At the DFT (r2SCAN) level, RhMn2Cr (space group P4/mmm) shows a bulk elastic modulus of 134 GPa.

Experiment gives AgCl (Fm-3m) a bulk modulus of 44.03 GPa. According to BLYP, rock salt AgCl (space group Fm-3m) has a bulk elastic modulus of 35 GPa.

According to r2SCAN+rVV10, PdNbSi (space group Pnma) has a bulk elastic modulus of 214 GPa.

According to DFT (r2SCAN), Pd3RhAs8 (space group R-3) has a bulk elastic modulus of 128 GPa.

At the DFT (r2SCAN) level, hexagonal NbB2 shows a bulk elastic modulus of 296 GPa.

At the r2SCAN+U level, K2Co3V2O10H2 (space group C2/m) shows a bulk elastic modulus of 70 GPa.

At the DFT (r2SCAN) level, MgZn2-type Au2K shows a bulk elastic modulus of 62 GPa.

At the PET-OMat-S (machine-learned potential) level, Pd2CoFe3 (space group P2/m) shows a bulk elastic modulus of 160 GPa.

According to DFT (r2SCAN), V8NH2 (space group C2/m) has a bulk elastic modulus of 211 GPa.

According to DFT (r2SCAN), Er2OS2 (space group P21/c) has a bulk elastic modulus of 103 GPa.

According to DFT (r2SCAN), AlZnNaS3 (space group Pmn21) has a bulk elastic modulus of 48 GPa.

According to DFT (r2SCAN), Nb2Sr3O7 (space group P42/mnm) has a bulk elastic modulus of 156 GPa.